{"formula": "Hf3TaN2", "sg": "Cmcm", "xc": "r2SCAN", "wavelength of the reflectance dip [nm]": 540, "minimum reflectance of the dip [%]": 40}
{"formula": "Ca2CoZnC", "sg": "P4/mmm", "xc": "r2SCAN", "wavelength of the reflectance dip [nm]": 740, "minimum reflectance of the dip [%]": 42}
{"formula": "MgTiPdIn", "sg": "P4mm", "xc": "r2SCAN", "wavelength of the reflectance dip [nm]": 520, "minimum reflectance of the dip [%]": 50}
{"formula": "LaPt3As", "sg": "P4/nmm", "xc": "r2SCAN", "wavelength of the reflectance dip [nm]": 550, "minimum reflectance of the dip [%]": 47}
{"formula": "CsCl-type ErSb", "xc": "r2SCAN+rVV10", "wavelength of the reflectance dip [nm]": 640, "minimum reflectance of the dip [%]": 25}
{"formula": "PuPtH6", "sg": "R-3m", "xc": "r2SCAN", "wavelength of the reflectance dip [nm]": 510, "minimum reflectance of the dip [%]": 11}
{"formula": "Zr2Se3", "sg": "C2/m", "xc": "r2SCAN", "wavelength of the reflectance dip [nm]": 540, "minimum reflectance of the dip [%]": 21}
{"formula": "Sc4In", "sg": "I4/mmm", "xc": "r2SCAN", "wavelength of the reflectance dip [nm]": 410, "minimum reflectance of the dip [%]": 42}
{"formula": "KYbS2", "sg": "R-3m", "xc": "r2SCAN", "wavelength of the reflectance dip [nm]": 630, "minimum reflectance of the dip [%]": 11}
{"formula": "Pd3Tl2Se2", "sg": "R-3m", "xc": "r2SCAN", "wavelength of the reflectance dip [nm]": 560, "minimum reflectance of the dip [%]": 36}
{"formula": "La2NiRh3", "sg": "R-3m", "xc": "r2SCAN", "wavelength of the reflectance dip [nm]": 460, "minimum reflectance of the dip [%]": 52}
{"formula": "Mn3Rh4Sn", "sg": "I4/mmm", "xc": "r2SCAN", "wavelength of the reflectance dip [nm]": 420, "minimum reflectance of the dip [%]": 40}
{"formula": "CaY3Co", "sg": "Pm-3m", "xc": "r2SCAN", "wavelength of the reflectance dip [nm]": 530, "minimum reflectance of the dip [%]": 50}
{"formula": "BaGaSbF", "sg": "P4/nmm", "xc": "r2SCAN+rVV10", "wavelength of the reflectance dip [nm]": 440, "minimum reflectance of the dip [%]": 30}
{"formula": "LaNi2Sn2", "sg": "P4/nmm", "xc": "r2SCAN", "wavelength of the reflectance dip [nm]": 410, "minimum reflectance of the dip [%]": 35}
{"formula": "Ba2Pd4SnAs3", "sg": "P-4m2", "xc": "r2SCAN", "wavelength of the reflectance dip [nm]": 470, "minimum reflectance of the dip [%]": 22}
{"formula": "LaPt2Cu", "sg": "R-3m", "xc": "r2SCAN", "wavelength of the reflectance dip [nm]": 720, "minimum reflectance of the dip [%]": 45}
{"formula": "Ba6In2OF", "sg": "Fm-3m", "xc": "r2SCAN+rVV10", "wavelength of the reflectance dip [nm]": 440, "minimum reflectance of the dip [%]": 33}
{"formula": "Ba4Pd3Ag", "sg": "Pmm2", "xc": "r2SCAN", "wavelength of the reflectance dip [nm]": 420, "minimum reflectance of the dip [%]": 41}
{"formula": "Sr2MgAg4Sn3", "sg": "P-4m2", "xc": "r2SCAN", "wavelength of the reflectance dip [nm]": 400, "minimum reflectance of the dip [%]": 42}
{"formula": "CaLaMg", "sg": "I4mm", "xc": "r2SCAN", "wavelength of the reflectance dip [nm]": 480, "minimum reflectance of the dip [%]": 53}
{"formula": "YScAgGa", "sg": "F-43m", "xc": "r2SCAN", "wavelength of the reflectance dip [nm]": 400, "minimum reflectance of the dip [%]": 41}